{"compound": "Y4Sc", "space_group": "I4/mmm", "method": "DFT (r2SCAN)", "volume-normalised absorption cross-section of a small spherical particle in water over 400–700 nm [μm²/μm³]": 22, "volume-normalised absorption cross-section of a small spherical particle in water over 700–1350 nm [μm²/μm³]": 6.3}
{"compound": "Cd2Hg4Se3S3", "space_group": "P1", "method": "hybrid DFT (HSE06)", "volume per atom [Å^3/atom]": 27.5}